When orthorhombic K2AgVS4 (Fddd) is calculated with DFT-PBEsol, the volume of the conventional unit cell (64 atoms) is 1610 Å³.
We ran DFT (LDA) on tetragonal Pd2AuAl (P4/mmm) and found that its unit cell volume is 57.68 Å³ and its number of formula units Z is 1.
We ran MACE-MPA-0 (machine-learned potential) on trigonal Ga3Sb2As (P3m1) and found that its volume of the conventional unit cell is 166.9 Å³ and its number of formula units Z is 1.
We ran DFT-PBE on orthorhombic MgZnO2 (Pmn2_1) and found that its volume of the conventional unit cell is 98.04 Å³ and its number of atoms in the cell is 8.
When CsFe2SiAs (I4mm) is calculated with MACE-MPA-0 (machine-learned potential), the volume of the conventional unit cell (Z = 2) is 225.5 Å³.
When ScCo2B2 (I4/mmm) is calculated with DFT-r2SCAN, the unit cell volume is 101.0 Å³ and the number of atoms in the cell is 10.
When tetragonal Sr7PbS8 (P4/mmm) is calculated with r2SCAN+rVV10, the cell volume (Z = 1) is 433.9 Å³.
When Eu3SnZnTe5 (R3m) is calculated with DFT-r2SCAN, the unit cell volume (hexagonal axes, 30 atoms) is 972.0 Å³.
When orthorhombic MgZn3O4 (Amm2) is calculated with SevenNet-0 (machine-learned potential), the unit cell volume is 206.9 Å³ and the number of formula units Z is 2.
We ran DFT-r2SCAN on orthorhombic SrPdH4 (Immm) and found that its conventional cell volume is 148.2 Å³ and its number of atoms in the cell is 12.
When As2O5 (C2/c) is calculated with DFT-HSE06, the volume of the unit cell (28 atoms) is 343.6 Å³.
When Ga2PAs (Ima2) is calculated with DFT-PBEsol, the conventional cell volume is 682.9 Å³ and the number of atoms in the cell is 32.
When monoclinic BaCaCd4Sb4 (P2/m) is calculated with DFT-PBE, the cell volume (10 atoms) is 314.7 Å³.
We ran DFT-r2SCAN on monoclinic CuZnAuSiSe2S2 (P2_1) and found that its unit cell volume is 339.7 Å³ and its number of atoms in the cell is 16.
When CrRe2MoO12 (P4mm) is calculated with SevenNet-0 (machine-learned potential), the volume of the conventional unit cell (16 atoms) is 224.3 Å³.
We ran DFT-HSE06 on CdAlSiAs3 (C2221) and found that its conventional cell volume is 565.2 Å³, its number of formula units Z is 4 and its volume per atom is 23.55 Å³.
We ran DFT-PBEsol on Sn3Si (P-4m2) and found that its cell volume (4 atoms) is 122.8 Å³.
When TaNbMoCr (F-43m) is calculated with SevenNet-l3i5 (machine-learned potential), the unit cell volume (Z = 4) is 256.5 Å³.
We ran DFT-r2SCAN on MgMnCu4Al2 (P4/mmm) and found that its volume of the conventional unit cell (8 atoms) is 106.9 Å³ and its volume per atom is 13.36 Å³.
When tetragonal RbIn2ClBr2 (I4/mmm) is calculated with DFT-PBEsol, the unit cell volume is 415.3 Å³ and the number of atoms in the cell is 12.
We ran DFT-PBEsol on orthorhombic TiTa2Si6 (C222) and found that its unit-cell volume (Z = 2) is 255.5 Å³.
We ran DFT-PBE on In3ScO6 (R32) and found that its volume of the conventional unit cell (hexagonal axes) is 777.6 Å³ and its number of formula units Z is 6.
When hexagonal SrSn2 (P6/mmm) is calculated with PET-MAD-S 1.6 (machine-learned potential), the unit cell volume (Z = 1) is 98.03 Å³.
We ran DFT-PBEsol on monoclinic AlSbP2I2 (P2/m) and found that its unit cell volume (Z = 1) is 155.8 Å³.